Computed values

Formula; Space group; Method; Result
C4H8CuF2N2O2; P21/c; r²SCAN+rVV10; hole mass along the a-axis 1.1 m0
TlIBr4; C2/c; r²SCAN+rVV10; "hole eff. mass (6° from a) 1.3 m0; hole effective mass at 6° from the normal to the ab plane 3.8 m0; hole mass along the b-axis 10 m0"
FrOH·H2O; Cmc2_1; DFT-r2SCAN; "hole mass along the a-axis 8.1 m0; hole effective mass along [001] 21 m0; hole mass along the b-axis 26 m0"
Ra2MgAs2; Ibam; r²SCAN+rVV10; "hole effective mass along [001] 0.31 m0; hole mass along the b-axis 0.56 m0; hole mass along the a-axis 1.0 m0"
KIn2NpI6; R3; r²SCAN+rVV10; "hole effective mass mh* in the (001) plane 1.4 m0; hole effective mass along [001] 3.2 m0"
CsCaGaS3; Cmcm; r²SCAN+rVV10; "hole mass along the a-axis 0.44 m0; hole mass along the b-axis 9.8 m0"
Na2LiHgF6; P1; DFT-r2SCAN; "hole effective mass at 16° from [1−1−1] 2.4 m0; hole effective mass at 12° from [1−11] 7.9 m0; hole effective mass at 19° from [11−1] 11 m0"
Rb3DyBi2Te6; C2/m; r²SCAN+rVV10; "hole mass along the b-axis 0.71 m0; hole mass along the a-axis 0.72 m0; hole effective mass perpendicular to the ab plane 20 m0"
YAuSnSeS2; Cmcm; r²SCAN+rVV10; "hole mass along the b-axis 0.22 m0; hole mass along the a-axis 0.25 m0; hole effective mass along [001] 1.5 m0"
BaSn4(PO4)6; R-3; DFT-r2SCAN; hole effective mass mh* in the (001) plane 15 m0
Sr2In3PaSe6; C2/m; r²SCAN+rVV10; "hole effective mass at 9° from the normal to the ab plane 0.37 m0; hole eff. mass (9° from a) 0.93 m0; hole mass along the b-axis 1.0 m0"
RbV5S8; Cm; DFT-r2SCAN; "hole mass along the b-axis 1.2 m0; hole effective mass at 9° from [10−1] 1.4 m0; hole effective mass at 30° from [101] 4.2 m0"
GaIrS3; P2_1/m; r²SCAN+rVV10; "hole eff. mass (14° from a) 1.0 m0; hole effective mass at 14° from the normal to the ab plane 1.4 m0; hole mass along the b-axis 1.6 m0"
AgHg2O2(NO3); Pnma; r²SCAN+rVV10; "hole effective mass along [001] 1.6 m0; hole mass along the b-axis 4.9 m0; hole mass along the a-axis 7.6 m0"
Cs2RbAcCl6; C2/m; r²SCAN+rVV10; "hole effective mass perpendicular to the ab plane 6.4 m0; hole mass along the a-axis 9.7 m0; hole mass along the b-axis 10 m0"
Er2Te4SO14; P-1; DFT-r2SCAN; "hole effective mass at 22° from [1−11] 4.1 m0; hole effective mass at 22° from [110] 6.5 m0; hole effective mass at 21° from [011] 11 m0"
Rb3Pb2PuS6; C2/m; r²SCAN+rVV10; "hole mass along the b-axis 0.77 m0; hole mass along the a-axis 0.81 m0; hole effective mass perpendicular to the ab plane 41 m0"
C15H15NO3S; P-1; r²SCAN+rVV10; "hole effective mass at 8° from the b axis 4.8 m0; hole eff. mass (14° from a) 29 m0"